When SnYGe (space group No. 63) is calculated with r²SCAN, the unit-cell volume (Z = 4) is 286.7 Å³.
When Al$_{2}$GaAsP$_{2}$ (space group No. 44) is calculated with MACE-MPA-0+D3(BJ) (machine-learned potential), the unit cell volume is 252.1 Å³, the number of formula units Z is 2 and the volume per atom is 21.01 Å³.
When ScAgGa2 (space group Fm-3m) is calculated with r²SCAN, the conventional cell volume (Z = 4) is 281.6 Å³.
When Mo$_{3}$Cr$_{3}$Ge$_{2}$ (space group No. 155) is calculated with SevenNet-l3i5 (machine-learned potential), the unit cell volume (hexagonal axes) is 329.1 Å³ and the number of formula units Z is 3.
We ran r²SCAN on In$_{4}$AuPtSc$_{6}$ (space group No. 139) and found that its volume of the unit cell (Z = 2) is 508.4 Å³.
When Ir3Ni2Cu (space group P4mm) is calculated with BEEF-vdW, the unit cell volume (Z = 1) is 79.04 Å³.
When TaWCN (space group No. 6) is calculated with SevenNet-0 (machine-learned potential), the unit cell volume is 175.7 Å³ and the number of formula units Z is 4.
When wurtzite cadmium(II) selenide (space group No. 186) is calculated with r²SCAN+rVV10, the unit cell volume (4 atoms) is 113.6 Å³ and the volume per atom is 28.41 Å³.
We ran r²SCAN on C15 Mg$_{2}$Th and found that its volume of the conventional unit cell is 626.6 Å³ and its number of formula units Z is 8.
When Hf3CoPt2Ge3 (space group Amm2) is calculated with SevenNet-l3i5 (machine-learned potential), the cell volume V (18 atoms) is 296.0 Å³.
When AlPtO$_{2}$ (space group No. 166) is calculated with r²SCAN, the volume of the unit cell (hexagonal axes, Z = 3) is 124.4 Å³.
When cobalt triantimonide (CoSb$_{3}$) (space group No. 204) is calculated with r²SCAN, the conventional cell volume (32 atoms) is 742.7 Å³ and the volume per atom is 23.21 Å³.
When CsRbMnHgF6 (space group F-43m) is calculated with PBEsol, the volume of the unit cell is 790.5 Å³, the number of atoms in the cell is 40 and the volume per atom is 19.76 Å³.
We ran PBEsol on Cu$_{3}$Ba (space group No. 166) and found that its unit cell volume (hexagonal axes) is 247.3 Å³ and its number of formula units Z is 3.
We ran MACE-MPA-0 (machine-learned potential) on TaTe2Se2 (space group Pma2) and found that its volume of the unit cell (10 atoms) is 264.7 Å³.
We ran r²SCAN+rVV10 on PbCoH$_{3}$ (space group No. 63) and found that its unit cell volume (20 atoms) is 222.7 Å³ and its volume per atom is 11.14 Å³.
When Ga$_{4}$PN$_{3}$ (space group No. 156) is calculated with PBE, the conventional cell volume is 110.2 Å³, the number of formula units Z is 1 and the volume per atom is 13.77 Å³.
We ran r²SCAN+rVV10 on SnCdAg$_{2}$Se$_{4}$ (space group No. 6) and found that its volume of the unit cell (Z = 1) is 221.6 Å³.
We ran PBEsol on Ca2Pd2Ag (space group C2/m) and found that its cell volume (Z = 2) is 212.2 Å³.
We ran r²SCAN on Ga$_{4}$Zn$_{2}$Rh$_{8}$MgLi (space group No. 139) and found that its unit cell volume (Z = 2) is 428.7 Å³.
We ran PBE+D3(BJ) on Sb$_{2}$STe$_{2}$ (space group No. 160) and found that its unit cell volume (hexagonal axes) is 426.6 Å³ and its number of formula units Z is 3.
We ran PBE on tungsten mononitride (WN) (space group No. 194) and found that its volume of the unit cell (Z = 2) is 40.71 Å³.
We ran EAM (force field) on Al$_{3}$Ag$_{2}$ (space group No. 12) (remark: doubtful: it relaxed to a cell whose proportions differ from the given one's by over 8%) and found that its volume of the unit cell (Z = 2) is 166.7 Å³.
When chalcopyrite zinc tin diarsenide is calculated with PET-OMAD-S+D3(BJ) (machine-learned potential), the unit cell volume is 387.8 Å³ and the number of atoms in the cell is 16.
We ran PBEsol on PtCsRbI$_{6}$ (space group No. 216) and found that its conventional cell volume (36 atoms) is 1410 Å³.
We ran AM05 on CdHgZn2Se4 (space group P3m1) and found that its unit cell volume is 205.4 Å³ and its number of formula units Z is 1.
When Bi$_{2}$In (space group No. 191) is calculated with r²SCAN, the volume of the unit cell (3 atoms) is 94.02 Å³.
When Heusler SnTaCo$_{2}$ is calculated with r²SCAN, the unit cell volume (Z = 4) is 232.5 Å³.
We ran PBEsol on Ga$_{2}$La$_{6}$NO (space group No. 225) and found that its unit cell volume (40 atoms) is 980.0 Å³.
We ran r²SCAN on InZr$_{3}$Sc$_{6}$ (space group No. 11) and found that its unit-cell volume (Z = 2) is 474.4 Å³.
When Zr2PdCu3Al2 (space group P3m1) is calculated with r²SCAN, the unit cell volume (8 atoms) is 126.2 Å³.
We ran HSE06 on AlBP$_{2}$ (space group No. 156) and found that its cell volume is 126.7 Å³ and its number of atoms in the cell is 8.